{"compound": "Al4N3Sb", "space_group": "Cm", "method": "SOGGA11", "conventional cell volume [Å³]": 236.8, "number of formula units Z": 2}